{"formula": "Sn₂Zn₃P₄Te", "sg": "F222", "xc": "r2SCAN+rVV10", "total spin moment per formula unit [μB]": 0.00}
{"formula": "Fe13Ni", "sg": "Amm2", "xc": "GGA-PBEsol", "remark": "doubtful; another spin order may be lower", "net moment [μB/formula unit]": 1.47}